Calculated properties

PdMn2Na2O6 (C2/m, No. 12) | r2SCAN+U | V_zz(Na) -1.16 ×10²¹ V/m² | (V_xx − V_yy)/V_zz at the Na site 0.63 | magnitude of the Na quadrupole coupling constant 2.91 MHz | highest-frequency Na NQR line 1.55 MHz | V_zz(Mn) 2.16 ×10²¹ V/m² | (V_xx − V_yy)/V_zz at the Mn site 0.27
Mg4Te3S (Pmm2) | r2SCAN+rVV10 | V_zz(S) 2.34 ×10²¹ V/m² | (V_xx − V_yy)/V_zz at the S site 0.95 | magnitude of the S quadrupole coupling constant 3.92 MHz | highest-frequency S NQR line 2.24 MHz
SnGaSc4O (Cmcm, No. 63) | r2SCAN | V_zz(O) 3.33 ×10²¹ V/m² | (V_xx − V_yy)/V_zz at the O site 0.02 | magnitude of the O quadrupole coupling constant 2.06 MHz | highest-frequency O NQR line 0.619 MHz
AuNi4Tm (F-43m, No. 216) | r2SCAN | V_zz(Tm) 0.00 ×10²¹ V/m² | V_zz(Ni) 0.28 ×10²¹ V/m² | (V_xx − V_yy)/V_zz at the Ni site 0.00 | magnitude of the Ni quadrupole coupling constant 1.08 MHz | highest-frequency Ni NQR line 0.539 MHz | V_zz(Au) 0.00 ×10²¹ V/m²